Au₂CuVTe₄ (P-42m) by HISS (remark: doubtful: the k-points may have missed a band edge, or a crossing of bands) → CBM effective mass 1.19 m_e
CoMnS₄ (P2₁/c) by r2SCAN → resistivity × MFP, worst axis 113 ×10⁻¹⁶ Ω m², spin polarization of the current 100 %
Ge₂Si (P-3m1), -1.5% biaxial strain parallel to (0001) by PBEsol on HSE06 bands + spin-orbit coupling (remark: doubtful) → electron mobility averaged over all directions at room temperature 984.3 cm²/(V s), directionally averaged electron mobility in the plane of the applied strain at room temperature 925.4 cm²/(V s), 300 K hole mobility μ_p, avg. over crystal directions 6984 cm²/(V s), mean mobility of holes parallel to the strained plane at room temperature 9722 cm²/(V s), mobility of holes along the normal to the strained plane at room temperature 1508 cm²/(V s)
ZnSi2PN5 (P21) by r2SCAN → B_0 156 GPa